Computed values

| compound | space group | case | method | remark | E_form (EF at midgap) [eV] |
|---|---|---|---|---|---|
| O4Sc2Zn spinel | - | zinc-site vacancy (V_Zn), in the growth that favours it most | r²SCAN with HSE06 band edges | - | 2.14 |
| aluminum nitride | #216 | phosphorus substituting for nitrogen (P_N), in the growth that favours it most | r²SCAN with HSE06 band edges | further charges may be stable | 2.76 |
| Bi2OS2 | #129 | fluorine substituting for oxygen (F_O), in the growth that favours it most | r²SCAN+rVV10 with HSE06 band edges | further charges may be stable | -0.36 |
| Sc2TeO6 | P42/mnm | Te vacancy, in the growth that favours it most | r²SCAN with HSE06 band edges | - | 9.78 |
| AlGeS3Tl | #11 | sulfur-site vacancy (V_S), site 2e at 0.64 0.25 0.4, in the growth that favours it most | r²SCAN with HSE06 band edges | further charges may be stable | 1.62 |
| LiCuO | I4/mmm | Mg on Li's site, in the growth that favours it most | r²SCAN with HSE06 band edges | - | 1.91 |
| Au2O4Sr | #88 | carbon substituting for oxygen (C_O), in equilibrium with the phases into which the crystal would decompose | r²SCAN with HSE06 band edges | - | 7.86 |
| BaSb2Se4 | #14 | barium-site vacancy (V_Ba), site 4e at 0.16 0.19 0.11, in the growth that favours it most | r²SCAN+rVV10 with HSE06 band edges | - | 0.17 |
| ordered Mg0.2Hg0.8Se | #119 | mercury-site vacancy (V_Hg), site 4e at 0 0 0.2, in the growth that favours it most | r²SCAN+rVV10 with HSE06 band edges | further charges may be stable | 1.15 |
| CdPSbSn | #9 | oxygen substituting for antimony (O_Sb), in the growth that favours it most | r²SCAN+rVV10 with HSE06 band edges | - | 2.25 |
| cesium tellurium iodide | #225 | niobium substituting for tellurium (Nb_Te), in equilibrium with the phases into which the crystal would decompose | r²SCAN+rVV10 with HSE06 band edges | - | 0.14 |
| As2GeK2 | #72 | arsenic on the germanium site (As_Ge), in the growth that favours it most | r²SCAN+rVV10 with HSE06 band edges | - | 0.92 |
| Ba3C3IrN3 | #176 | silicon substituting for nitrogen (Si_N), in the growth that favours it most | r²SCAN with HSE06 band edges | further charges may be stable | 2.81 |
| GeS2 | I-42d | P on S's site, in the growth that favours it most | r²SCAN with HSE06 band edges | - | 1.24 |
| Ca2GeO4 | Pnma | interstitial Ge, in the growth that favours it most | r²SCAN with HSE06 band edges | further charges may be stable | 2.58 |
| Bi2SSe2 | #62 | selenium on the bismuth site (Se_Bi), site 4c at 0.34 0.25 0.96, in the growth that favours it most | r²SCAN+rVV10 with HSE06 band edges | - | 0.83 |